Computed values

We ran LDA on CoPt [Pm-3m] (remark: another spin order may be lower) and found that its total spin moment is 2.11 μB/formula unit.
We ran AM05 on CrF6Hg [R-3] (remark: other calculations of this phase find no net moment) and found that its total spin moment is 2.0 μB per formula unit.
We ran r²SCAN on CrNi14V [P4/mmm] and found that its net magnetic moment is 8.09 μB/formula unit.
We ran r²SCAN on BaO8P2Ti [C2/c] and found that its total magnetic moment is 0.00 μB per formula unit.
We ran HSE06 on Al5PdTb [P4/mmm] (remark: another spin order may be lower) and found that its total magnetic moment is 6.03 μB/formula unit.
When V2IrNiSi2 [R3m] is calculated with PBE (remark: another spin order may be lower), the magnetic moment is 0.98 μB/formula unit.
We ran r²SCAN on O6Pb3Ti [Pm] and found that its magnetic moment per formula unit is 0.00 μB.
We ran r²SCAN on NdZnAsO [P4/nmm] (remark: other calculations of this phase find no net moment) and found that its total magnetic moment is 3.0 μB per formula unit.
When AlInO8Os2 [P-1] is calculated with r²SCAN (remark: another spin order may be lower), the total magnetic moment is 1.89 μB per formula unit.
When Ag2HgI4 [P-42m] is calculated with r2SCAN+D4, the magnetic moment is 0.00 μB/formula unit.
We ran r2SCAN+rVV10 on normal spinel Al2MgO4 and found that its total magnetic moment per formula unit is 0.00 μB.
When LaNb4S8 [P63/mmc] is calculated with r²SCAN (remark: the magnetic order is undecided), the total spin moment is 0.50 μB per formula unit.
We ran r²SCAN on TlCuS [P4/nmm] and found that its net moment is 0.00 μB/formula unit.
We ran r²SCAN on O3V [R-3m] (remark: doubtful; another spin order may be lower) and found that its total spin moment is 1.0 μB per formula unit.
When Co2NiV [R-3m] is calculated with LDA, the total spin moment is 0.00 μB per formula unit.
We ran HSEsol on In5SnSb3Te [P1] and found that its magnetic moment per formula unit is 0.00 μB.
We ran r²SCAN on Co4NiRu [C2/m] (remark: another spin order may be lower) and found that its total magnetic moment is 9.58 μB per formula unit.
When HfO7Ta2 [C2/c] is calculated with r2SCAN+rVV10, the magnetic moment is 0.00 μB/formula unit.
We ran r2SCAN+rVV10 on chalcopyrite N2SiZn and found that its net magnetic moment is 0.00 μB per formula unit.
We ran HSE06 on MnS2Zn [P-4m2] and found that its total magnetic moment is 0.00 μB/formula unit.
We ran r²SCAN on CoFe2Pt3 [Cmmm] and found that its magnetic moment is 9.50 μB per formula unit.
We ran PBEsol+SOC on O6PdPr2Zn [R-3] (remark: another spin order may be lower) and found that its total magnetic moment is 3.89 μB/formula unit.
We ran r2SCAN+rVV10 on Ba12MoZnSn3P11 [P1] and found that its net magnetic moment is 0.00 μB per formula unit.
When Ag2Ga2Se3Te [C2] is calculated with r2SCAN+rVV10, the net moment per formula unit is 0.00 μB.